Lu2InSn3O6 (C2/m) by MACE-MPA-0 (machine-learned potential) => G_Hill 39.09 GPa, Young's modulus E in the Hill approximation 103.4 GPa, Poisson's ratio (Voigt–Reuss–Hill average) 0.323, longitudinal wave speed c_L in a polycrystal 4.425 km/s, S-wave velocity of the polycrystalline material 2.264 km/s, θ_D from the mean sound velocity 295.8 K
NaCa2SbO (P4/mmm) by DFT-r2SCAN => volume 21.2 Å^3/atom